First-principles data

Cr5B4 (Immm, #71) by DFT (r2SCAN) => volume of the conventional unit cell 157.3 Å³, number of atoms in the cell 18